1. bulk Janus 3R-MoSSe, selenium-site vacancy (V(Se)): r2SCAN+rVV10 with HSE06 band edges transition level above valence band (0/-1) 0.76 eV, transition level below conduction band (0/-1) 0.61 eV, transition level above valence band (-1/-2) 1.23 eV, transition level below conduction band (-1/-2) 0.15 eV
2. wurtzite BeO (P63mc), B on Be's site next to Li on Be's site: DFT-r2SCAN transition level above valence band (+1/0) -0.16 eV, transition level above valence band (0/-2) 7.16 eV
3. scheelite-type BaMoO4, tantalum incorporated on the molybdenum sublattice (Ta(Mo)): r2SCAN with HSE06 band edges (remark: further charges may be stable) transition level above valence band (0/-1) 1.80 eV, transition level below conduction band (0/-1) 3.79 eV
4. triclinic barium lanthanum fluoride Ba4La3F17 (P1), magnesium incorporated on the lanthanum sublattice (Mg(La)), Wyck. 1a, frac. coords. 0.34 0.21 0.91: DD-RSH-CAM transition level above valence band (+1/0) 1.59 eV, transition level below conduction band (+1/0) 9.94 eV, transition level above valence band (0/-1) 3.29 eV, transition level below conduction band (0/-1) 8.25 eV
5. amorphous Al2O3, B on Al's site, mean over sites: DFT-r2SCAN (remark: the same calculation in HSE06 failed its lab check; a learned potential made the glass) transition level above valence band (+1/0) -0.04 eV, transition level above valence band (0/-1) 4.98 eV
6. wurtzite GaN (P63mc), Cd on Ga's site next to Li on Ga's site: DFT-HSE06 transition level above valence band (-2/-3) 1.99 eV, transition level below conduction band (-2/-3) 1.20 eV
7. monoclinic MgO10P2Ti2 (P21/c), interstitial hydrogen (H(i)): DFT-HSE06 transition level above valence band (+1/0) 3.74 eV, transition level below conduction band (+1/0) 1.32 eV
8. rhombohedral Sb2Te3 (R-3m), Te on Sb's site: DFT-HSE06 (remark: further charges may be stable) transition level above valence band (+1/-1) 0.09 eV, transition level below conduction band (+1/-1) 0.35 eV
9. SiC (P3m1), B on Si's site, site 1b at 1/3 2/3 0.2: r2SCAN with HSE06 band edges (remark: further charges may be stable) transition level above valence band (0/-1) 0.41 eV, transition level below conduction band (0/-1) 2.23 eV; vs experimental value: SiC (6H, P63mc): defect level above the valence band 300 meV (for B, shallow acceptor), defect level above the valence band 0.27 eV (for B, acceptor, hexagonal site)
10. monoclinic hafnium tin oxide Hf3SnO8 (P2), interstitial hydrogen (H(i)): r2SCAN with HSE06 band edges (remark: further charges may be stable) transition level above valence band (+1/-1) 4.63 eV, transition level below conduction band (+1/-1) 0.88 eV
11. CsCdP3O9 (Pnma), Cs vacancy: r2SCAN with HSE06 band edges (remark: further charges may be stable) transition level above valence band (0/-1) 1.73 eV, transition level below conduction band (0/-1) 4.69 eV
12. rhombohedral indium sulfide InS (R3m), bromine incorporated on the sulfur sublattice (Br(S)), Wyck. 3a, frac. coords. 0 0 0.29: DFT-HSE06 transition level above valence band (+1/0) 1.62 eV, transition level below conduction band (+1/0) 0.03 eV
13. Sr2ZnBiP (P21/m), O on P's site: DFT-HSE06 transition level above valence band (+1/0) 0.53 eV, transition level below conduction band (+1/0) 0.31 eV, transition level above valence band (0/-1) 0.64 eV, transition level below conduction band (0/-1) 0.20 eV
14. cubic magnesium tin oxide Mg6SnO8 (Fm-3m), magnesium-on-tin antisite defect (Mg(Sn)): r2SCAN with HSE06 band edges (remark: further charges may be stable; The perfect crystal gains by a distortion that a defect or a carrier set off in another calculation, so it is probably unstable at 0 K, and these numbers are for the undistorted form) transition level above valence band (-1/-2) 2.59 eV, transition level below conduction band (-1/-2) 2.98 eV
15. hexagonal scandium aluminum carbide ScAl3C3 (P63/mmc), nitrogen incorporated on the carbon sublattice (N(C)), 2d site at (1/3, 2/3, 0.75): DFT-HSE06 (remark: further charges may be stable) transition level above valence band (+1/0) 0.74 eV, transition level below conduction band (+1/0) 0.00 eV
16. brannerite-type ZnV2O6 (C2/m), Ni on Zn's site: DFT-HSE06 transition level above valence band (+1/0) 0.52 eV, transition level below conduction band (+1/0) 3.29 eV, transition level above valence band (0/-1) 3.51 eV, transition level below conduction band (0/-1) 0.30 eV
17. amorphous HfO2, Li on Hf's site, mean over sites: DFT-HSE06 (remark: this method failed its lab check; a learned potential made the glass) transition level above valence band (-1/-2) 2.17 eV, transition level below conduction band (-1/-2) 3.45 eV, transition level above valence band (-2/-3) 1.70 eV, transition level below conduction band (-2/-3) 3.91 eV, transition level above valence band (-1/-3) 1.94 eV, transition level below conduction band (-1/-3) 3.68 eV
18. tetragonal strontium magnesium tungsten oxide Sr2MgWO6 (I4/m), fluorine incorporated on the oxygen sublattice (F(O)), 8h site at (0.22, 0.29, 0): r2SCAN with HSE06 band edges (remark: further charges may be stable) transition level above valence band (+1/0) 3.67 eV, transition level below conduction band (+1/0) 0.78 eV
19. tetragonal calcium copper nitride CaCuN (P42/mmc), native calcium interstitial (Ca(i)): DFT-HSE06 (remark: further charges may be stable) transition level above valence band (+2/+1) 1.33 eV, transition level below conduction band (+2/+1) 0.06 eV, transition level above valence band (+1/0) 1.37 eV, transition level below conduction band (+1/0) 0.01 eV
20. YAgSe2 (P212121), Mg on Y's site: DFT-HSE06 transition level above valence band (0/-1) 0.03 eV, transition level below conduction band (0/-1) 2.03 eV
21. monoclinic ZrO2 (P21/c), Ca on Zr's site next to Sr on Zr's site: PBE0 (remark: the host may rearrange around Ca_Zr–Sr_Zr(0); the host may rearrange around Ca_Zr–Sr_Zr(-2)) transition level above valence band (0/-2) 1.79 eV
22. γ-InSe (R3m), iodine incorporated on the selenium sublattice (I(Se)), Wyck. 3a, frac. coords. 0 0 0.28: DFT-HSE06 transition level above valence band (+1/0) 1.13 eV, transition level below conduction band (+1/0) 0.02 eV
23. wurtzstannite Cu2S4SnZn, iron incorporated on the tin sublattice (Fe(Sn)): r2SCAN with HSE06 band edges transition level above valence band (0/-1) 0.10 eV, transition level below conduction band (0/-1) 1.12 eV
24. MgHgCd2S4 (I-42m), Eu on Hg's site: r2SCAN+rVV10 with HSE06 band edges transition level above valence band (+1/0) 0.85 eV, transition level below conduction band (+1/0) 1.37 eV
25. BeZnSi2P4 (I-4), Al on Be's site: DD-RSH-CAM transition level above valence band (+1/0) 1.96 eV, transition level below conduction band (+1/0) 0.05 eV
26. orthorhombic iridium sulfide Ir2S3 (Pbcn), bromine incorporated on the sulfur sublattice (Br(S)), on the 8d position, fractional coordinates 0.15, 0.11, 0.39: r2SCAN with HSE06 band edges (remark: further charges may be stable) transition level above valence band (+1/0) 1.67 eV, transition level below conduction band (+1/0) 0.11 eV
27. tilasite (AsCaFMgO4), arsenic-site vacancy (V(As)): r2SCAN with HSE06 band edges transition level above valence band (-3/-4) 5.17 eV, transition level below conduction band (-3/-4) 1.14 eV, transition level above valence band (-4/-5) 5.64 eV, transition level below conduction band (-4/-5) 0.67 eV
28. chalcopyrite silver indium telluride, Ho-on-Ag substitution: DFT-HSE06 (remark: further charges may be stable; 4f levels left out) transition level above valence band (+2/+1) 0.96 eV, transition level below conduction band (+2/+1) 0.03 eV, transition level above valence band (+1/0) 0.99 eV, transition level below conduction band (+1/0) 0.00 eV
29. Cs3Al2Sb3 (P21/m), Sn on Sb's site, site 2e at 0.32 0.25 0.46: r2SCAN+rVV10 with HSE06 band edges transition level above valence band (+1/0) 0.36 eV, transition level below conduction band (+1/0) 0.90 eV, transition level above valence band (0/-1) 0.50 eV, transition level below conduction band (0/-1) 0.76 eV
30. Pd(IO3)2 (Pbca), Nd substituting for Pd: DD-RSH-CAM (remark: further charges may be stable; 4f levels left out) transition level above valence band (+1/0) 2.76 eV, transition level below conduction band (+1/0) 1.55 eV
31. tetragonal As22Ba13Si6Sn8 (I-42m), antimony incorporated on the tin sublattice (Sb(Sn)): r2SCAN+rVV10 with HSE06 band edges (remark: further charges may be stable) transition level above valence band (+1/-1) 0.78 eV, transition level below conduction band (+1/-1) 0.39 eV
32. rhombohedral zinc indium gallium oxide Zn3InGaO6 (R3m), silicon incorporated on the gallium sublattice (Si(Ga)): DFT-HSE06 transition level above valence band (+1/0) 2.77 eV, transition level below conduction band (+1/0) 0.03 eV